Calculated properties

Rh2SiSb [P2_1/m]
functional: DFT-r2SCAN
remark: metallic, and in good metals electrons carry most of the heat
ratio of bulk to shear moduli (K/G): 2.16
longitudinal wave speed cL: 5.51 km s⁻¹
vt: 2.94 km s⁻¹
mean sound speed: 3.29 km s⁻¹
Debye temperature (ΘD): 386 K
lower limit of lattice thermal conductivity: 0.98 W/(m K)

Mg4FeO5 [P-1]
functional: r2SCAN+U
ratio of bulk to shear moduli (K/G): 1.72
longitudinal wave speed cL: 8.33 km s⁻¹
vt: 4.77 km s⁻¹
mean sound speed: 5.30 km s⁻¹
Debye temperature (ΘD): 745 K
lower limit of lattice thermal conductivity: 2.2 W/(m K)

Na2O2·8H2O [C2/c]
functional: r2SCAN+rVV10
ratio of bulk to shear moduli (K/G): 2.47
longitudinal wave speed cL: 5.30 km s⁻¹
vt: 2.71 km s⁻¹
mean sound speed: 3.04 km s⁻¹
Debye temperature (ΘD): 456 K
lower limit of lattice thermal conductivity: 1.5 W/(m K)

In2Te5(I)
functional: r2SCAN+rVV10
ratio of bulk to shear moduli (K/G): 1.80
longitudinal wave speed cL: 2.37 km s⁻¹
vt: 1.34 km s⁻¹
mean sound speed: 1.49 km s⁻¹
Debye temperature (ΘD): 135 K
lower limit of lattice thermal conductivity: 0.26 W/(m K)

La3Mg2Au2Si4 [Immm]
functional: DFT-r2SCAN
remark: metallic, and in good metals electrons carry most of the heat
ratio of bulk to shear moduli (K/G): 1.60
longitudinal wave speed cL: 4.85 km s⁻¹
vt: 2.83 km s⁻¹
mean sound speed: 3.14 km s⁻¹
Debye temperature (ΘD): 331 K
lower limit of lattice thermal conductivity: 0.73 W/(m K)

La2CoNi3Ge4 [P-4m2]
functional: DFT-r2SCAN
remark: metallic, and in good metals electrons carry most of the heat
ratio of bulk to shear moduli (K/G): 1.94
longitudinal wave speed cL: 5.01 km s⁻¹
vt: 2.77 km s⁻¹
mean sound speed: 3.08 km s⁻¹
Debye temperature (ΘD): 356 K
lower limit of lattice thermal conductivity: 0.88 W/(m K)

Sc6Ni16Ge7 [Fm-3m]
functional: DFT-r2SCAN
remark: metallic, and in good metals electrons carry most of the heat
ratio of bulk to shear moduli (K/G): 2.12
longitudinal wave speed cL: 5.97 km s⁻¹
vt: 3.21 km s⁻¹
mean sound speed: 3.59 km s⁻¹
Debye temperature (ΘD): 451 K
lower limit of lattice thermal conductivity: 1.2 W/(m K)

Cr2VS4 [Cm]
functional: DFT-r2SCAN
ratio of bulk to shear moduli (K/G): 1.47
longitudinal wave speed cL: 6.21 km s⁻¹
vt: 3.71 km s⁻¹
mean sound speed: 4.10 km s⁻¹
Debye temperature (ΘD): 480 K
lower limit of lattice thermal conductivity: 1.2 W/(m K)

CsKNi(CN)4 [C2/c]
functional: DFT-r2SCAN
ratio of bulk to shear moduli (K/G): 2.60
longitudinal wave speed cL: 3.00 km s⁻¹
vt: 1.51 km s⁻¹
mean sound speed: 1.70 km s⁻¹
Debye temperature (ΘD): 188 K
lower limit of lattice thermal conductivity: 0.46 W/(m K)

LaYSe3 [Pnma]
functional: r2SCAN+rVV10
ratio of bulk to shear moduli (K/G): 2.10
longitudinal wave speed cL: 4.44 km s⁻¹
vt: 2.39 km s⁻¹
mean sound speed: 2.67 km s⁻¹
Debye temperature (ΘD): 268 K
lower limit of lattice thermal conductivity: 0.58 W/(m K)

La8RhGa2 [C2/m]
functional: DFT-r2SCAN
remark: metallic, and in good metals electrons carry most of the heat
ratio of bulk to shear moduli (K/G): 3.11
longitudinal wave speed cL: 2.79 km s⁻¹
vt: 1.32 km s⁻¹
mean sound speed: 1.49 km s⁻¹
Debye temperature (ΘD): 142 K
lower limit of lattice thermal conductivity: 0.31 W/(m K)

La2Ru4Ge3P [P4mm]
functional: DFT-r2SCAN
remark: metallic, and in good metals electrons carry most of the heat
ratio of bulk to shear moduli (K/G): 1.68
longitudinal wave speed cL: 5.15 km s⁻¹
vt: 2.97 km s⁻¹
mean sound speed: 3.29 km s⁻¹
Debye temperature (ΘD): 372 K
lower limit of lattice thermal conductivity: 0.89 W/(m K)

C7H14ClN10O6Sm [P-1]
functional: r2SCAN+rVV10
ratio of bulk to shear moduli (K/G): 2.24
longitudinal wave speed cL: 4.27 km s⁻¹
vt: 2.26 km s⁻¹
mean sound speed: 2.52 km s⁻¹
Debye temperature (ΘD): 355 K
lower limit of lattice thermal conductivity: 1.1 W/(m K)

K3Bi2(PO4)3 [C2/c]
functional: DFT-r2SCAN
ratio of bulk to shear moduli (K/G): 1.65
longitudinal wave speed cL: 4.57 km s⁻¹
vt: 2.65 km s⁻¹
mean sound speed: 2.94 km s⁻¹
Debye temperature (ΘD): 361 K
lower limit of lattice thermal conductivity: 0.93 W/(m K)

HgSO4 [Pmn2_1]
functional: DFT-r2SCAN
ratio of bulk to shear moduli (K/G): 3.37
longitudinal wave speed cL: 3.94 km s⁻¹
vt: 1.82 km s⁻¹
mean sound speed: 2.05 km s⁻¹
Debye temperature (ΘD): 260 K
lower limit of lattice thermal conductivity: 0.77 W/(m K)

La3AlTiSe7 [P63]
functional: r2SCAN+rVV10
ratio of bulk to shear moduli (K/G): 1.96
longitudinal wave speed cL: 3.94 km s⁻¹
vt: 2.17 km s⁻¹
mean sound speed: 2.42 km s⁻¹
Debye temperature (ΘD): 244 K
lower limit of lattice thermal conductivity: 0.53 W/(m K)

C18H18Eu2N2O22 [P-1]
functional: r2SCAN+rVV10
ratio of bulk to shear moduli (K/G): 1.82
longitudinal wave speed cL: 4.25 km s⁻¹
vt: 2.39 km s⁻¹
mean sound speed: 2.66 km s⁻¹
Debye temperature (ΘD): 371 K
lower limit of lattice thermal conductivity: 1.1 W/(m K)

FeOTe [Pmma]
functional: r2SCAN+rVV10
remark: metallic, and in good metals electrons carry most of the heat
ratio of bulk to shear moduli (K/G): 1.96
longitudinal wave speed cL: 5.06 km s⁻¹
vt: 2.79 km s⁻¹
mean sound speed: 3.11 km s⁻¹
Debye temperature (ΘD): 362 K
lower limit of lattice thermal conductivity: 0.90 W/(m K)

TbFeC2 [Amm2]
functional: DFT-r2SCAN
remark: metallic, and in good metals electrons carry most of the heat
ratio of bulk to shear moduli (K/G): 1.62
longitudinal wave speed cL: 5.98 km s⁻¹
vt: 3.48 km s⁻¹
mean sound speed: 3.86 km s⁻¹
Debye temperature (ΘD): 495 K
lower limit of lattice thermal conductivity: 1.3 W/(m K)

ScAgAl [P-6m2]
functional: DFT-r2SCAN
remark: metallic, and in good metals electrons carry most of the heat
ratio of bulk to shear moduli (K/G): 1.73
longitudinal wave speed cL: 5.49 km s⁻¹
vt: 3.14 km s⁻¹
mean sound speed: 3.49 km s⁻¹
Debye temperature (ΘD): 391 K
lower limit of lattice thermal conductivity: 0.93 W/(m K)

Sr6Zn5Al [Cmmm]
functional: DFT-r2SCAN
remark: metallic, and in good metals electrons carry most of the heat
ratio of bulk to shear moduli (K/G): 1.47
longitudinal wave speed cL: 3.63 km s⁻¹
vt: 2.16 km s⁻¹
mean sound speed: 2.40 km s⁻¹
Debye temperature (ΘD): 230 K
lower limit of lattice thermal conductivity: 0.46 W/(m K)

Pd6BBi2 [Fm-3m]
functional: DFT-r2SCAN
remark: metallic, and in good metals electrons carry most of the heat
ratio of bulk to shear moduli (K/G): 6.75
longitudinal wave speed cL: 3.64 km s⁻¹
vt: 1.28 km s⁻¹
mean sound speed: 1.46 km s⁻¹
Debye temperature (ΘD): 170 K
lower limit of lattice thermal conductivity: 0.53 W/(m K)

La4AsTe7 [P-4m2]
functional: r2SCAN+rVV10
remark: metallic, and in good metals electrons carry most of the heat
ratio of bulk to shear moduli (K/G): 1.92
longitudinal wave speed cL: 3.89 km s⁻¹
vt: 2.16 km s⁻¹
mean sound speed: 2.40 km s⁻¹
Debye temperature (ΘD): 228 K
lower limit of lattice thermal conductivity: 0.46 W/(m K)

BaNbF7 [P21/m]
functional: DFT-r2SCAN
ratio of bulk to shear moduli (K/G): 1.93
longitudinal wave speed cL: 4.07 km s⁻¹
vt: 2.26 km s⁻¹
mean sound speed: 2.51 km s⁻¹
Debye temperature (ΘD): 307 K
lower limit of lattice thermal conductivity: 0.80 W/(m K)

Ce2Ta2O7Cl2 [C2/m]
functional: r2SCAN+U
ratio of bulk to shear moduli (K/G): 2.23
longitudinal wave speed cL: 5.53 km s⁻¹
vt: 2.93 km s⁻¹
mean sound speed: 3.27 km s⁻¹
Debye temperature (ΘD): 396 K
lower limit of lattice thermal conductivity: 1.0 W/(m K)

ordered LaIn0.25Al0.75 [R-3m]
functional: DFT-r2SCAN
remark: metallic, and in good metals electrons carry most of the heat
ratio of bulk to shear moduli (K/G): 1.79
longitudinal wave speed cL: 4.06 km s⁻¹
vt: 2.30 km s⁻¹
mean sound speed: 2.56 km s⁻¹
Debye temperature (ΘD): 249 K
lower limit of lattice thermal conductivity: 0.52 W/(m K)

Zr5Sn [Cmmm]
functional: DFT-r2SCAN
remark: metallic, and in good metals electrons carry most of the heat
ratio of bulk to shear moduli (K/G): 2.42
longitudinal wave speed cL: 4.66 km s⁻¹
vt: 2.41 km s⁻¹
mean sound speed: 2.70 km s⁻¹
Debye temperature (ΘD): 283 K
lower limit of lattice thermal conductivity: 0.66 W/(m K)

WPd4Pt [P2/m]
functional: DFT-r2SCAN
remark: metallic, and in good metals electrons carry most of the heat
ratio of bulk to shear moduli (K/G): 2.74
longitudinal wave speed cL: 4.73 km s⁻¹
vt: 2.34 km s⁻¹
mean sound speed: 2.63 km s⁻¹
Debye temperature (ΘD): 318 K
lower limit of lattice thermal conductivity: 0.86 W/(m K)

Ag2MgTeS4 [Imma]
functional: DFT-r2SCAN
remark: metallic, and in good metals electrons carry most of the heat
ratio of bulk to shear moduli (K/G): 2.89
longitudinal wave speed cL: 4.56 km s⁻¹
vt: 2.22 km s⁻¹
mean sound speed: 2.49 km s⁻¹
Debye temperature (ΘD): 275 K
lower limit of lattice thermal conductivity: 0.68 W/(m K)

Pd5HgSe [P4/mmm]
functional: DFT-r2SCAN
remark: metallic, and in good metals electrons carry most of the heat
ratio of bulk to shear moduli (K/G): 3.37
longitudinal wave speed cL: 4.19 km s⁻¹
vt: 1.93 km s⁻¹
mean sound speed: 2.18 km s⁻¹
Debye temperature (ΘD): 254 K
lower limit of lattice thermal conductivity: 0.69 W/(m K)

NaBaP3O9·3H2O [P-1]
functional: DFT-r2SCAN
ratio of bulk to shear moduli (K/G): 2.00
longitudinal wave speed cL: 4.28 km s⁻¹
vt: 2.34 km s⁻¹
mean sound speed: 2.61 km s⁻¹
Debye temperature (ΘD): 341 K
lower limit of lattice thermal conductivity: 0.96 W/(m K)

ordered Ba0.25Sr0.75Cu [P3m1]
functional: r2SCAN+rVV10
remark: metallic, and in good metals electrons carry most of the heat
ratio of bulk to shear moduli (K/G): 2.36
longitudinal wave speed cL: 2.97 km s⁻¹
vt: 1.54 km s⁻¹
mean sound speed: 1.73 km s⁻¹
Debye temperature (ΘD): 163 K
lower limit of lattice thermal conductivity: 0.34 W/(m K)